Computed values

SrGaSb in Pnma by r2SCAN+rVV10 → energy above hull (E_hull) 55 meV/atom, cohesion energy 3.38 eV per atom, D(EF) 0.06 per eV per atom, Sommerfeld constant without mass enhancement 0.39 mJ/(mol K²), theoretical density 5.12 g/cc, SOC-corrected formation energy -0.794 eV per atom
LaAuGa3 in I-4m2 by r2SCAN meta-GGA → energy above hull (E_hull) 27 meV/atom, cohesion energy 3.88 eV per atom, D(EF) 0.27 per eV per atom, Sommerfeld constant without mass enhancement 3.15 mJ/(mol K²), theoretical density 8.92 g/cc, SOC-corrected formation energy -0.712 eV per atom
BaIrPd2Ga4 in R-3m by r2SCAN meta-GGA → energy above hull (E_hull) 81 meV/atom, cohesion energy 4.17 eV per atom, D(EF) 0.45 per eV per atom, Sommerfeld constant without mass enhancement 8.48 mJ/(mol K²), theoretical density 8.78 g/cc, SOC-corrected formation energy -0.568 eV per atom
Y7Te2 in Pnma by r2SCAN+rVV10 → energy above hull (E_hull) 51 meV/atom, cohesion energy 4.60 eV per atom, D(EF) 0.56 per eV per atom, Sommerfeld constant without mass enhancement 11.88 mJ/(mol K²), theoretical density 5.22 g/cc, SOC-corrected formation energy -0.663 eV per atom
Fe4Co2SnSi in P-4m2 by r2SCAN meta-GGA → energy above hull (E_hull) 136 meV/atom, cohesion energy 4.60 eV per atom, D(EF) 0.64 per eV per atom, Sommerfeld constant without mass enhancement 12.00 mJ/(mol K²), theoretical density 8.38 g/cc, SOC-corrected formation energy -0.092 eV per atom
VW in Cmmm by r2SCAN meta-GGA → energy above hull (E_hull) 14 meV/atom, cohesion energy 6.39 eV per atom, D(EF) 0.94 per eV per atom, Sommerfeld constant without mass enhancement 4.42 mJ/(mol K²), theoretical density 13.36 g/cc, SOC-corrected formation energy -0.060 eV per atom
SrEuCu2Sn4 in Amm2 by r2SCAN meta-GGA → energy above hull (E_hull) 0.0 meV/atom, cohesion energy 3.58 eV per atom, D(EF) 0.36 per eV per atom, Sommerfeld constant without mass enhancement 6.88 mJ/(mol K²), theoretical density 7.01 g/cc, SOC-corrected formation energy -0.477 eV per atom
Ca3Hf2ZrAs6 in C2/m by r2SCAN meta-GGA → energy above hull (E_hull) 0.0 meV/atom, cohesion energy 4.86 eV per atom, D(EF) 0.11 per eV per atom, Sommerfeld constant without mass enhancement 3.2 mJ/(mol K²), theoretical density 6.16 g/cc, SOC-corrected formation energy -1.374 eV per atom